* SrPtPb (space group P6<sub>3</sub>/mmc, #194): HSE06 (remark: doubtful: it includes the strain energy of another functional's geometry) E − E(P213) -3.48 meV atom⁻¹